Computed values

| formula | symmetry | theory | log moment slope with log volume | hydrostatic bulk modulus [GPa] |
|---|---|---|---|---|
| CoPd₅Se | P4/mmm, tetragonal | r2SCAN | 0.17 | 151 |
| Ti₅GaSi₂ | I4/mcm, tetragonal | r2SCAN | 2.55 | 128 |